Computed values

WPt [Amm2], neutral Pt-on-W antisite (next to 8 Pt and 4 W), 36-atom cell by r²SCAN+SOC => D(E) averaged from about 0.4 eV below to about 0.4 eV above EF 0.628 states/eV per atom
Zr2Ni2Li [P4/mbm] by optPBE-vdW => D(E) averaged from about 0.4 eV below to about 0.4 eV above EF 0.834 states/eV per atom